Task: estimate the r2SCAN result for the (211) surface of Sr3Ru4Ga4 (I-43m) (ending in half a plane of Ga over 2 Ga).
Answer: electron work function 3.33 eV

Task: estimate the r2SCAN result for the (210) surface plane of Li2RuAl (F-43m, no. 216).
Answer: electron work function 3.46 eV

Task: estimate the PBEsol result for a (0001) thin film of Ni2Sn3 (about 11 Å thick, with Pd for the outermost Ni).
Answer: electron work function 4.07 eV

Q: What does r2SCAN give for the (110) surface of ThSb (Pm-3m) (13.5 Å film)?
A: The electron work function is 3.52 eV.